Calculated properties

formula, system, functional, remark, only stable charge [e]
bixbyite In₂O₃, Hf substituting for In complexed with Ge substituting for In, HSE06 hybrid DFT, shallow levels aren't counted, 2
ZnO, interstitial H complexed with Mg substituting for Zn, HSE06 hybrid DFT, shallow levels aren't counted, 1
alpha-SnO, interstitial H complexed with Ga substituting for Sn, HSE06 hybrid DFT, shallow levels aren't counted, 0
Ge, substitutional N dopant complexed with a substitutional N dopant, HSE06 hybrid DFT, shallow levels aren't counted, 0